{"compound": "tetragonal Sc₂Pt₄GaAl", "space_group": "P4/mmm", "method": "r2SCAN meta-GGA", "mean atoms-in-molecules (AIM) charge on Sc [e]": 1.68, "mean atoms-in-molecules (AIM) charge on Pt [e]": -1.46, "mean atoms-in-molecules (AIM) charge on Ga [e]": 0.58, "mean atoms-in-molecules (AIM) charge on Al [e]": 1.90}
{"compound": "orthorhombic GaCmO₃", "space_group": "Pnma", "method": "HSE06 hybrid DFT", "theoretical electronic band gap [eV]": 4.88}
{"compound": "monoclinic Nb₃BrCl₇", "space_group": "Cm", "method": "r2SCAN+rVV10", "elastic constant C46 [GPa]": 2.6}
{"compound": "orthorhombic MgSiAsP", "space_group": "I2₁2₁2₁", "method": "HSE06 + spin-orbit coupling", "ratio of a-axis electrical conductivity to relaxation time at 900 K without doping [×10¹⁸ per Ω m s]": 3.9e-05, "ratio of b-axis electrical conductivity to relaxation time at 900 K without doping [×10¹⁸ per Ω m s]": 3.9e-05, "c-axis electrical conductivity per relaxation time σ/τ of the undoped material at 900 K [×10¹⁸ per Ω m s]": 4e-05}
{"compound": "MgPb2Sn2S5", "space_group": "R3m", "method": "DFT (PBEsol)", "heat of formation [eV atom⁻¹]": -0.67}
{"compound": "Al7N5As2", "space_group": "R3m", "method": "r2SCAN meta-GGA", "volumetric mass density [g cm⁻³]": 3.687, "mean NN distance [Å]": 2.047, "unit-cell parameter a [Å]": 3.101, "c lattice constant [Å]": 66.33, "mean N-site bond distance (CN = 4) [Å]": 1.895}
{"compound": "monoclinic C₄H₁₀ClNO₃", "space_group": "P2₁", "method": "r2SCAN+rVV10", "nitrogen 2p occupation number per atom": 3.9, "occupied N 2p band center relative to the valence band maximum [eV]": -6.83, "chlorine 3p occupation number per atom": 5.7, "occupied Cl 3p band center relative to the valence band maximum [eV]": -0.53}
{"compound": "a-Ni₄₄Pt₁₆Au₁₅P₂₅ (at.%)", "method": "r2SCAN meta-GGA", "remark": "a learned potential made the glass", "harmonic heat capacity at 100 K [J g⁻¹ K⁻¹]": 0.158, "harmonic heat capacity at 150 K [J g⁻¹ K⁻¹]": 0.199, "harmonic heat capacity at 200 K [J g⁻¹ K⁻¹]": 0.222, "harmonic heat capacity at 250 K [J g⁻¹ K⁻¹]": 0.235, "harmonic heat capacity at 300 K [J g⁻¹ K⁻¹]": 0.243, "harmonic heat capacity at 400 K [J g⁻¹ K⁻¹]": 0.252}
{"compound": "tetragonal CdZnSe₂", "space_group": "P4̄m2", "system": "at 300 K", "method": "r2SCAN+rVV10", "median MFP of heat-carrying phonons [nm]": 96, "median speed of heat-carrying phonons [km/s]": 1.9, "median heat-carrier lifetime [ps]": 51}
{"compound": "LaY4Al5", "space_group": "P4/mmm", "method": "r2SCAN meta-GGA", "aluminum 3p occupation number per atom": 2.1, "occupied Al 3p band centre relative to EF [eV]": -2.13}
{"compound": "orthorhombic Sc₇Ni₂Te₂", "space_group": "Imm2", "method": "r2SCAN meta-GGA", "total magnetic moment per atom [μB per atom]": 0.06}
{"compound": "rhombohedral FrRb₂Au₃Sb₂", "space_group": "R3̄m", "method": "r2SCAN+rVV10", "vibrational free energy at 50 K [meV per atom]": 10, "vibrational free energy at 100 K [meV per atom]": -2, "vibrational free energy at 200 K [meV per atom]": -43, "vibrational free energy at 298 K [meV per atom]": -95, "vibrational free energy at 600 K [meV per atom]": -300, "vibrational free energy at 1000 K [meV per atom]": -633}
{"compound": "trigonal Ba₂BO₃Br", "space_group": "P321", "method": "r2SCAN meta-GGA", "electron effective mass [m0]": 0.52}
{"compound": "tetragonal K₂CuCl₄·2H₂O", "space_group": "P4₂/mnm", "method": "r2SCAN meta-GGA", "total magnetic moment per atom [μB per atom]": 0.08}
{"compound": "hexagonal Zr₂BBi", "space_group": "P6₃/mmc", "method": "r2SCAN meta-GGA", "density of states at the Fermi level [per eV per atom]": 0.51}
{"compound": "(ZnₓMg₁₋ₓ)₂PN₃ (x = 0.1)", "space_group": "Cmc2₁", "system": "randomly mixed alloy", "method": "HSE06 hybrid DFT", "theoretical Eg (with SOC) [eV]": 4.92, "theoretical min. direct Eg (sampled k-points) [eV]": 5.80, "theoretical band gap bowing parameter [eV]": 0.68}